First-principles data

## In2GeSe2 (space group P-3m1)
r2SCAN+rVV10 results
unit-cell volume: 125.4 Å³
number of formula units Z: 1
volume per atom: 25.08 Å³

## K2NaLiS2 (space group Ibam)
DFT-r2SCAN results
unit-cell volume (24 atoms): 568.6 Å³